Computed values

monolayer SnS on Nb(100) by r²SCAN+rVV10 (remark: the sheet didn't stay whole) -> rigid work of separation 4.472 J m-2, equilibrium interlayer distance deq 1.784 Å, WF of the contact 3.652 eV, E_vac(with sheet) − E_vac(without sheet) 0.896 eV
AgGe2Te3 in C2/c, monoclinic by DFT (PBEsol) -> density of states within about 0.4 eV of the Fermi energy 0.421 states/eV per atom, energy difference ΔE with respect to the Immm ordered configuration 4.354 meV per atom
BaP4Te2 in Pnma, orthorhombic, tellurium vacancy, 4c site at fractional coordinates (0.44, 0.25, 0.44), growth optimized for forming this defect by r²SCAN+rVV10 with HSE06 band edges -> midgap formation energy 0.71 eV
perovskite GdScO3 by vdW-DF2 -> spin magnetic moment of Gd 6.80 μB
MgIrH2 in P4/mmm by DFT (PBEsol) -> magnetization M 0.00 μB per atom
perovskite BaZrS3 (001) surface, top layer 2 S, then S by r²SCAN+rVV10 -> surface formation energy 0.77 J m-2
Ba4Si3Br2 in P21/c, monoclinic by r²SCAN+rVV10 -> ρ 4.60 g/cm³, E_hull (compound itself excluded from the hull) -19 meV per atom, cohesive energy Ec 4.17 eV/atom
La4CoNi (110) surface in Pmc21, orthorhombic, spin polarization neglected by r2SCAN meta-GGA -> E_vac − EF 2.66 eV